{"compound": "trigonal Cd3STe3Zn", "space_group": "P3m1", "method": "r2SCAN+SOC", "volume of the conventional unit cell (8 atoms) [Å³]": 247.7}
{"compound": "monoclinic LiN6Na", "space_group": "C2/m", "method": "r2SCAN+rVV10", "unit-cell volume (16 atoms) [Å³]": 190.1, "volume per atom [Å³]": 11.88}
{"compound": "tetragonal Al2GaInN4", "space_group": "P-4m2", "method": "r2SCAN", "unit-cell volume [Å³]": 94.48, "number of formula units Z": 1}
{"compound": "tetragonal BaN2RaZn", "space_group": "P4/mmm", "method": "r2SCAN+rVV10", "unit cell volume (Z = 2) [Å³]": 231.0}
{"compound": "Hf3Ni3Zn3H2", "space_group": "P-62m", "method": "r2SCAN", "unit cell volume [Å³]": 139.5, "number of formula units Z": 1}
{"compound": "Sr6Ca2MgTe9", "space_group": "P-3m1", "method": "r2SCAN", "cell volume (Z = 1) [Å³]": 633.4}
{"compound": "MgCd2S3", "space_group": "Cmc21", "method": "HSE06", "cell volume [Å³]": 588.2, "number of formula units Z": 4}
{"compound": "monoclinic CrGaTe3", "space_group": "P21/m", "method": "r2SCAN+rVV10", "unit cell volume [Å³]": 296.1, "number of formula units Z": 2}
{"compound": "trigonal MoN2W", "space_group": "P3m1", "method": "SevenNet-l3i5 (machine-learned potential)", "volume of the unit cell (12 atoms) [Å³]": 125.4, "volume per atom [Å³]": 10.45}
{"compound": "orthorhombic CrNiSi4Sm2", "space_group": "Pmmn", "method": "r2SCAN", "cell volume (16 atoms) [Å³]": 279.8}
{"compound": "tetragonal Co3Cu3NbRu", "space_group": "P-4m2", "method": "PBEsol", "cell volume (Z = 1) [Å³]": 95.76, "volume per atom [Å³]": 11.97}
{"compound": "rhombohedral Lu2MgO6Si", "space_group": "R-3", "method": "WC", "cell volume (hexagonal axes) [Å³]": 304.5, "number of atoms in the cell": 30, "volume per atom [Å³]": 10.15}
{"compound": "BSeF", "space_group": "Amm2", "method": "r2SCAN+D3(BJ)", "unit cell volume [Å³]": 117.3, "number of atoms in the cell": 6, "volume per atom [Å³]": 19.55}
{"compound": "HfMnFeP2", "space_group": "F222", "method": "HSE06", "unit cell volume [Å³]": 249.9, "number of atoms in the cell": 20}
{"compound": "monoclinic F6MoTl3", "space_group": "P21/c", "method": "r2SCAN+U", "unit-cell volume (Z = 2) [Å³]": 387.4}
{"compound": "monoclinic PSbSc2", "space_group": "C2/m", "method": "HSEsol+SOC", "conventional cell volume [Å³]": 169.1, "number of atoms in the cell": 8, "volume per atom [Å³]": 21.13}
{"compound": "orthorhombic silver(III) oxide", "space_group": "Fdd2", "method": "SevenNet-l3i5 (machine-learned potential)", "unit-cell volume (40 atoms) [Å³]": 533.3}
{"compound": "monoclinic O6SiSn2", "space_group": "P21", "method": "r2SCAN+rVV10", "cell volume V (72 atoms) [Å³]": 848.2}
{"compound": "tetragonal F6HfNb", "space_group": "I4/mmm", "method": "PBEsol", "volume of the conventional unit cell (Z = 2) [Å³]": 280.2, "volume per atom [Å³]": 17.51}
{"compound": "orthorhombic O6Pb3Ti", "space_group": "Cmc21", "method": "r2SCAN", "volume of the unit cell (Z = 4) [Å³]": 619.2}
{"compound": "AuAsSe", "space_group": "Pca21", "method": "r2SCAN+rVV10", "volume of the conventional unit cell (Z = 4) [Å³]": 279.7, "volume per atom [Å³]": 23.31}
{"compound": "Cs2Te3", "space_group": "Cmc21", "method": "HSE06", "cell volume V (Z = 4) [Å³]": 951.0}
{"compound": "ScNbN2", "space_group": "P63/mmc", "method": "HSE06", "cell volume V (8 atoms) [Å³]": 85.12, "volume per atom [Å³]": 10.64}
{"compound": "cubic AlFeIrTa", "space_group": "F-43m", "method": "r2SCAN", "cell volume V [Å³]": 228.2, "number of atoms in the cell": 16, "volume per atom [Å³]": 14.26}
{"compound": "monoclinic BrI3O2Sr4", "space_group": "Cm", "method": "r2SCAN", "volume of the unit cell [Å³]": 621.3, "number of formula units Z": 2}
{"compound": "ScPtCu", "space_group": "Cmcm", "method": "r2SCAN", "unit cell volume (Z = 4) [Å³]": 185.9}
{"compound": "Zr6GeP2", "space_group": "P-62m", "method": "SevenNet-0 (machine-learned potential)", "conventional cell volume [Å³]": 174.6, "number of atoms in the cell": 9}
{"compound": "rhombohedral Cu3STe3V", "space_group": "R3m", "method": "HSE06", "conventional cell volume (hexagonal axes) [Å³]": 599.9, "number of atoms in the cell": 24, "volume per atom [Å³]": 24.99}
{"compound": "LaBiAl2O6", "space_group": "R3", "method": "PBE", "unit cell volume (hexagonal axes) [Å³]": 338.8, "number of atoms in the cell": 30}
{"compound": "monoclinic Ac2As3Li6P", "space_group": "Cm", "method": "r2SCAN", "unit-cell volume [Å³]": 484.4, "number of formula units Z": 2}
{"compound": "tetragonal GaPd6Se2", "space_group": "I4mm", "method": "r2SCAN", "cell volume [Å³]": 306.9, "number of atoms in the cell": 18, "volume per atom [Å³]": 17.05}
{"compound": "hexagonal hafnium silicate", "space_group": "P6422", "method": "PBE", "conventional cell volume (Z = 3) [Å³]": 236.7}